Computed values

Na2CoO3 in C2/m, #12; r2SCAN+U; Neel temperature 25 K; T_ord (mean field) 66 K; Weiss temperature θW -64 K; width of the magnon spectrum 33 meV; max. magnon speed 15 km/s
HfSH2 in R-3m, #166; rVV10; minimum optical phonon frequency ω_min at the Γ point (imaginary modes negative) 44.12 cm-1
ZrRhIrAl in F-43m, #216; r2SCAN; ħω_p 4.27 eV; rms Fermi velocity ⟨v_F²⟩^(1/2) 4.10 ×10⁵ m/s; interconnect figure of merit ρλ 12.1 ×10⁻¹⁶ Ω m²; degree of spin polarization of the current 22 %
La2GeI2 in R-3m, #166, magnesium substituting for lanthanum (Mg_La), Δμ at the growth limit of lowest defect ΔHf; r2SCAN+rVV10 with HSE06 band edges (remark: further charges may be stable); defect formation energy with EF halfway between the VBM and CBM 1.33 eV
pyrochlore Pr2Zr2O7; r2SCAN shifted to the HSE06 gap; E_onset (direct absorption, α = 10/μm) 6.41 eV; absorption coefficient at 589 nm from direct transitions 0.00 per μm; ideal solar cell efficiency η (thickness L = 0.5 μm, direct absorption) 0.0 %
Sc2MnPd5 in Pbam, #55; r2SCAN; local magnetic moment on Mn 4.12 μB
Er3Si5 on In2AsP(110); r2SCAN; interfacial energy 0.10 J/m²
AcIr2In2 in P4/nmm; r2SCAN; net spin moment 0.00 μ_B/atom
B3 BeS, free holes; HSE06+SOC; Seebeck coefficient (1e+18 cm⁻³ doping, 600 K) 670 uV/K; Seebeck coefficient (1e+19 cm⁻³ doping, 600 K) 473 uV/K; Seebeck coefficient (1e+20 cm⁻³ doping, 600 K) 281 uV/K; Seebeck coefficient (1e+21 cm⁻³ doping, 600 K) 116 uV/K
AlTi4N3 MAX phase; SCAN; second-order elastic constant C33 391 GPa; second-order elastic constant C44 171 GPa; second-order elastic constant C66 165 GPa
P2/c MgWO4(010) on Pnma GeSe(100); r2SCAN+rVV10 with HSE06 band edges; valence band offset Ev(film) − Ev(substrate) -2.88 eV; conduction band offset Ec(film) − Ec(substrate) 0.60 eV
MgRhGa4 in Pmma, #51; r2SCAN; principal EFG component Vzz at the Mg site -1.75 ×10²¹ V/m²; (Vxx − Vyy)/Vzz at the Mg site 0.47; Mg NQCC (absolute value) 8.41 MHz; highest pure quadrupole resonance frequency of magnesium 2.43 MHz; principal EFG component Vzz at the Rh site -1.21 ×10²¹ V/m²; (Vxx − Vyy)/Vzz at the Rh site 0.31